Calculated properties

wurtzite silicon carbide was studied in PBE, where its softest optical mode frequency at q = 0 (negative if unstable) equals 261.7 cm^-1.